- iron telluride (Fe3Te) in #59: DFT-r2SCAN heat of formation 0.00 eV atom⁻¹
- beta-Sn in I41/amd: DFT-r2SCAN r²SCAN work of adhesion W_ad with MgO(001) 0.09 J m⁻², γ_int with MgO(001) (r²SCAN) 1.51 J m⁻², W_ad/W_coh on MgO(001) (r2SCAN) 0.09
- ordered In0.5Ga0.5Cl2 in #62: r2SCAN+rVV10 heat of formation -1.31 eV atom⁻¹
- Cs-Au compound Cs2Au in #194, (21-30) surface plane: r2SCAN+rVV10 work function φ 1.92 eV
- Sr2NAt in #166: r2SCAN+rVV10 electron band mass 0.23 mₑ
- ordered Mg0.5Zn0.5O(110) slab in #26: DFT-r2SCAN surface energy 1.30 J m⁻²
- Lu in P63/mmc, +1.5% uniaxial strain along [11-20], other dimensions held: vdW-DF2 lowest zone-center optical phonon frequency (negative if imaginary) 67.85 1/cm
- 3R-gallium selenide, S(Se) defect, Wyckoff 3a (0, 0, 0.29), at the chemical potential limit that most favors the defect: r2SCAN+rVV10 with HSE06 band edges E_form (E_F at midgap) 0.06 eV